Calculated properties

With r²SCAN+U, we obtain for Ba₃NiTa₂O₉ (No. 164) (600 K) a κ_L along a of 3.4 W/m-K, a b-direction phonon thermal conductivity k_ph of 3.4 W/m-K and a κ_ph ∥ c of 2.8 W/m-K.
With r²SCAN+rVV10, we obtain for Sr₃AlP₃ (No. 64) (300 K) a phonon thermal conductivity of 2.6 W/m-K, an isotopically pure κ_ph of 2.6 W/m-K, a lattice thermal conductivity at a crystallite size of 100 nm of 1.5 W/m-K, a thermal diffusivity of the lattice of 1.8 mm²/s, an isochoric heat capacity Cv of 1.44 MJ/(m³ K) and a heat-capacity-weighted phonon–phonon linewidth in per cent of frequency of 2.1.
Calculations on scheelite-type BaWO₄ (600 K) with r²SCAN yield a κ_L along a of 1.4 W/m-K, a b-direction phonon thermal conductivity k_ph of 1.4 W/m-K and a κ_ph ∥ c of 1.3 W/m-K.
With r²SCAN, we obtain for Ba₂Yb(BO₃)₂Cl (No. 11) (300 K) a phonon thermal conductivity of 1.6 W/m-K, an isotopically pure κ_ph of 1.6 W/m-K, a lattice thermal conductivity at a crystallite size of 100 nm of 1.3 W/m-K, a thermal diffusivity of the lattice of 0.85 mm²/s, an isochoric heat capacity Cv of 1.90 MJ/(m³ K) and a heat-capacity-weighted phonon–phonon linewidth in per cent of frequency of 3.3.
Calculations on CaAl2O4 (P21/m) (at 300 K) with r²SCAN yield a κ_L along a of 22 W/m-K, a b-direction phonon thermal conductivity k_ph of 16 W/m-K and a κ_ph ∥ c of 12 W/m-K.
Calculations on TlTbS2 (R-3m) (at 300 K) with r²SCAN+rVV10 yield a phonon thermal conductivity of 2.1 W/m-K, an isotopically pure κ_ph of 2.1 W/m-K, a lattice thermal conductivity at a crystallite size of 100 nm of 1.6 W/m-K, a thermal diffusivity of the lattice of 1.4 mm²/s, an isochoric heat capacity Cv of 1.52 MJ/(m³ K) and a heat-capacity-weighted phonon–phonon linewidth in per cent of frequency of 3.8.
Calculations on Ta₂PdSe₂S₄ (No. 12) (300 K) with r²SCAN+rVV10 yield a κ_L along a of 2.5 W/m-K, a b-direction phonon thermal conductivity k_ph of 31 W/m-K and a κ_ph ∥ c of 11 W/m-K.
With r²SCAN, we obtain for DyPS₄ (No. 142) (300 K) a κ_L along a of 1.5 W/m-K, a b-direction phonon thermal conductivity k_ph of 1.5 W/m-K and a κ_ph ∥ c of 1.6 W/m-K.
Calculations on YWN₃ (No. 6) (300 K) with r²SCAN yield a phonon thermal conductivity of 18 W/m-K, an isotopically pure κ_ph of 18 W/m-K, a lattice thermal conductivity at a crystallite size of 100 nm of 9.8 W/m-K, a thermal diffusivity of the lattice of 8.9 mm²/s, an isochoric heat capacity Cv of 1.99 MJ/(m³ K) and a heat-capacity-weighted phonon–phonon linewidth in per cent of frequency of 1.2.
With r²SCAN+rVV10, we obtain for orthorhombic SiAs₂ (No. 55) (300 K) a κ_L along a of 5.4 W/m-K, a b-direction phonon thermal conductivity k_ph of 1.8 W/m-K and a κ_ph ∥ c of 43 W/m-K.
Calculations on Mn₂VF₆ (No. 136) (300 K) with r²SCAN+U yield a κ_L along a of 6.2 W/m-K, a b-direction phonon thermal conductivity k_ph of 6.2 W/m-K and a κ_ph ∥ c of 8.7 W/m-K.
Calculations on LuNbO₄ (No. 13) (300 K) with r²SCAN yield a phonon thermal conductivity of 5.7 W/m-K, an isotopically pure κ_ph of 5.7 W/m-K, a lattice thermal conductivity at a crystallite size of 100 nm of 4.2 W/m-K, a thermal diffusivity of the lattice of 2.1 mm²/s, an isochoric heat capacity Cv of 2.67 MJ/(m³ K) and a heat-capacity-weighted phonon–phonon linewidth in per cent of frequency of 2.3.
With r²SCAN, we obtain for orthorhombic CuTa2O6 (Pmmm) (at 600 K) a phonon thermal conductivity of 4.7 W/m-K, an isotopically pure κ_ph of 4.7 W/m-K, a lattice thermal conductivity at a crystallite size of 100 nm of 4.0 W/m-K, a thermal diffusivity of the lattice of 1.4 mm²/s, an isochoric heat capacity Cv of 3.24 MJ/(m³ K) and a heat-capacity-weighted phonon–phonon linewidth in per cent of frequency of 4.6.
With r²SCAN+U, we obtain for layered Li2MnO3 (C2/m) (at 600 K) a κ_L along a of 5.5 W/m-K, a b-direction phonon thermal conductivity k_ph of 5.2 W/m-K and a κ_ph ∥ c of 3.6 W/m-K.
With r²SCAN, we obtain for La₆FeGe₂S₁₄ (No. 143) (300 K) a phonon thermal conductivity of 0.72 W/m-K, an isotopically pure κ_ph of 0.73 W/m-K, a lattice thermal conductivity at a crystallite size of 100 nm of 0.63 W/m-K, a thermal diffusivity of the lattice of 0.45 mm²/s, an isochoric heat capacity Cv of 1.61 MJ/(m³ K) and a heat-capacity-weighted phonon–phonon linewidth in per cent of frequency of 5.4.
Calculations on CaIn2O4 (Fd-3m) (at 600 K) with r²SCAN yield a phonon thermal conductivity of 6.8 W/m-K, an isotopically pure κ_ph of 6.8 W/m-K, a lattice thermal conductivity at a crystallite size of 100 nm of 4.2 W/m-K, a thermal diffusivity of the lattice of 2.5 mm²/s, an isochoric heat capacity Cv of 2.74 MJ/(m³ K) and a heat-capacity-weighted phonon–phonon linewidth in per cent of frequency of 3.6.